Computed values

Crystal & Symmetry & System & Theory & Result & measured \\
\hline
monoclinic Cs1 F3 Fe1 & C2/c & - & DFT-r2SCAN & volumetric mass density 4.54 g cm⁻³; energy relative to competing phases 61 meV/atom; crystal binding energy relative to isolated atoms 4.23 eV per atom & - \\
body-centered cubic arsenic & - & - & r2SCAN+rVV10 & volumetric mass density 6.70 g cm⁻³; energy relative to competing phases 570 meV/atom; crystal binding energy relative to isolated atoms 2.49 eV per atom; DOS at the Fermi level 0.51 per eV per atom & As (R-3m): cohesive energy 290 kJ/mol (standard atomization enthalpy); As (grey, R-3m): density 5.73 g/cm³ (293 K) \\
WPN3 & P-62m & - & DFT-r2SCAN & volumetric mass density 8.39 g cm⁻³; energy relative to competing phases 108 meV/atom; crystal binding energy relative to isolated atoms 5.54 eV per atom; DOS at the Fermi level 0.21 per eV per atom & - \\
hexagonal As3 Ca1 Rh6 Te1 & P$\bar{6}$m2 & - & DFT-PBEsol & volumetric mass density 9.53 g cm⁻³; DOS at the Fermi level 0.55 per eV per atom & - \\
orthorhombic Cu2 Nb1 Ti1 & Pmmm & - & DFT-PBEsol & volumetric mass density 7.913 g cm⁻³; average nearest-neighbor distance 2.651 Å; lattice parameter along the a axis 2.723 Å; b-axis lattice constant 3.853 Å; lattice constant c 5.357 Å; avg. NN distance at the Nb site (12 neighbors) 2.718 Å & - \\
LuSbO2S & P2/c & - & DFT-PBE & volumetric mass density 6.14 g cm⁻³; energy relative to competing phases 14 meV/atom; crystal binding energy relative to isolated atoms 5.29 eV per atom & - \\
RbBaF3 & R-3 & - & DFT-r2SCAN & volumetric mass density 3.89 g cm⁻³; energy relative to competing phases 88 meV/atom; crystal binding energy relative to isolated atoms 4.65 eV per atom & - \\
monoclinic dicalcium ferrite (Ca$_{2}$Fe$_{2}$O$_{5}$) & C2 & - & r2SCAN+U & volumetric mass density 3.72 g cm⁻³ & Ca2Fe2O5 (orthorhombic, Pnma): density 4026 kg/m³ (X-ray density) \\
tetragonal Bi1 Tl1 & P4/mmm & - & r2SCAN+rVV10 & volumetric mass density 11.08 g cm⁻³ & - \\
monoclinic Cr1 La2 Mo1 O6 & P2$_{1}$/c & - & DFT-r2SCAN & volumetric mass density 6.93 g cm⁻³; energy relative to competing phases 47 meV/atom; crystal binding energy relative to isolated atoms 6.39 eV per atom & - \\
orthorhombic Al1 Cu1 Ti1 & Cmcm & - & DFT-r2SCAN & volumetric mass density 5.30 g cm⁻³; energy relative to competing phases -28 meV/atom; crystal binding energy relative to isolated atoms 4.46 eV per atom; DOS at the Fermi level 0.45 per eV per atom & - \\
BeThB2O6 & P21 & - & DFT-r2SCAN & volumetric mass density 6.90 g cm⁻³; energy relative to competing phases 50 meV/atom; crystal binding energy relative to isolated atoms 7.04 eV per atom & - \\
orthorhombic silicon diphosphide & Pbam & - & r2SCAN+rVV10 & volumetric mass density 2.41 g cm⁻³; energy relative to competing phases 24 meV/atom; crystal binding energy relative to isolated atoms 4.12 eV per atom & - \\
tetragonal Al4 Co1 Ga1 Sc1 & P4/mmm & - & DFT-r2SCAN & volumetric mass density 4.23 g cm⁻³; crystal binding energy relative to isolated atoms 4.20 eV per atom; DOS at the Fermi level 0.274 per eV per atom & - \\
AlB2-type scandium diboride & - & - & DFT-PBEsol & volumetric mass density 3.749 g cm⁻³; average nearest-neighbor distance 2.039 Å; lattice parameter along the a axis 3.126 Å; lattice constant c 3.484 Å; avg. NN distance at the Sc site (12 neighbors) 2.508 Å & density 3.65 g/cm³, a = 3.148, c = 3.515 Å (298 K) \\
Rh2HfAl & Fm-3m & - & DFT-r2SCAN & volumetric mass density 11.12 g cm⁻³; energy relative to competing phases 20 meV/atom; crystal binding energy relative to isolated atoms 6.28 eV per atom; DOS at the Fermi level 0.71 per eV per atom & - \\
tetragonal As2 Mn2 Th1 & I4/mmm & - & DFT-r2SCAN & volumetric mass density 8.41 g cm⁻³; energy relative to competing phases 88 meV/atom; crystal binding energy relative to isolated atoms 4.41 eV per atom; DOS at the Fermi level 0.37 per eV per atom & - \\
CsMn2NS & I4mm & - & r2SCAN+rVV10 & volumetric mass density 4.82 g cm⁻³; energy relative to competing phases 168 meV/atom; crystal binding energy relative to isolated atoms 3.95 eV per atom & - \\
cubic Ni1 Sb1 Ti1 & F$\bar{4}$3m & - & DFT-r2SCAN & volumetric mass density 7.34 g cm⁻³; energy relative to competing phases 52 meV/atom; crystal binding energy relative to isolated atoms 4.52 eV per atom; DOS at the Fermi level 0.74 per eV per atom & - \\
TbCr2Si2 & I4/mmm & no spin & DFT-PBE & volumetric mass density 6.69 g cm⁻³; DOS at the Fermi level 1.38 per eV per atom & - \\
cubic F6 In1 P1 & Fm$\bar{3}$m & - & DFT-PBE & volumetric mass density 2.39 g cm⁻³; energy relative to competing phases 5 meV/atom; crystal binding energy relative to isolated atoms 4.02 eV per atom & - \\
trigonal Bi2 Na3 Nd1 & P$\bar{3}$m1 & - & r2SCAN+rVV10 & volumetric mass density 6.14 g cm⁻³; energy relative to competing phases 57 meV/atom & - \\
orthorhombic Co1 Eu1 Ga2 & Cmcm & - & DFT-r2SCAN & volumetric mass density 7.81 g cm⁻³; crystal binding energy relative to isolated atoms 3.51 eV per atom; DOS at the Fermi level 0.834 per eV per atom & - \\
orthorhombic Cs1 I1 O6 Sn1 & Imma & - & DFT-r2SCAN & volumetric mass density 5.67 g cm⁻³; energy relative to competing phases 63 meV/atom; crystal binding energy relative to isolated atoms 3.60 eV per atom & - \\